compound  space group  system  theory  remark  result  observed
non-crystalline GaSbSe (atomic ratio Ga:Sb:Se = 5:57:38)  -  -  r2SCAN+rVV10  a learned potential made the glass  harmonic heat capacity at 100 K 0.189 J g⁻¹ K⁻¹; harmonic heat capacity at 150 K 0.215 J g⁻¹ K⁻¹; harmonic heat capacity at 200 K 0.226 J g⁻¹ K⁻¹; harmonic heat capacity at 250 K 0.232 J g⁻¹ K⁻¹; harmonic heat capacity at room temperature 0.235 J g⁻¹ K⁻¹; harmonic heat capacity at 400 K 0.238 J g⁻¹ K⁻¹  -
FeCrF5  P-1  -  r2SCAN+U  -  Cr–F nearest-neighbor distance 1.87 Å; Fe–F nearest-neighbor distance 1.93 Å  -
Tl4UPu3S8  R-3m  -  r2SCAN+rVV10  -  U–S nearest-neighbor distance 2.79 Å; Pu–S nearest-neighbor distance 2.80 Å; Tl–S nearest-neighbor distance 3.22 Å  -
baddeleyite-type TiO2  P21/c  (010) surface, 4.9 Å film  DFT-PBEsol  -  surface IP 6.70 eV  TiO2 (anatase, I41/amd): surface ionisation energy = 7.3 eV (valence band maximum relative to vacuum)
CoCl3  R-3  -  DD-RSH-CAM  -  calculated minimum direct energy gap 4.480 eV; 50th-percentile optical transition energy 8.448 eV  -
Na4FeIn3O8  R-3m  -  r2SCAN+U  -  E_form -1.90 eV atom⁻¹  -
CrMnRhGa  F-43m  -  DFT (r2SCAN)  -  plasma frequency ωp 4.19 eV; root-mean-square Fermi velocity 5.02 ×10⁵ m/s; ρ·λ 15.0 ×10⁻¹⁶ Ω m²; degree of spin polarization of the current 80 %  -
La3BiS2  P-3m1  -  r2SCAN+rVV10  -  interband imaginary permittivity ε″ at 0.5 eV 31; interband imaginary permittivity ε″ at 0.75 eV 26; interband imaginary permittivity ε″ at 1 eV 15; interband imaginary permittivity ε″ at 1.25 eV 11; interband imaginary permittivity ε″ at 1.5 eV 8.1; interband imaginary permittivity ε″ at 2 eV 4.5  -
Mg30TiVO32  P4/mmm  -  r2SCAN+U  -  me* (DOS) 0.34 m_e; conduction band effective density of states Nc at room temperature 4.9e+18 cm^-3; gap to the next-higher conduction band in the same spin channel 0.26 eV; opposite-spin CB edge relative to the overall CB minimum 0.01 eV; hole effective mass mh* 28 m_e; mdh* 8.6 m_e  -
InSbTe3  Pnma  atomically thin sheet, 2-layer stack  rVV10  -  cleavage energy 0.38 J/m^2  -
Sn3Se2S  Immm  -  r2SCAN+rVV10  -  selenium electric field gradient (Vzz) -1.18 ×10²¹ V/m²; sulfur electric field gradient (Vzz) 1.02 ×10²¹ V/m²; size of the S NMR quadrupolar coupling CQ 1.71 MHz; max. NQR freq. (S) 0.857 MHz  -
Ca3Ce2ZrN6  C2/m  temp. 600 K  DFT (r2SCAN)  -  median mean free path of heat carriers 19 nm; median heat-carrier speed 3.8 km s⁻¹; median relaxation time τ of the heat carriers 4.4 ps  -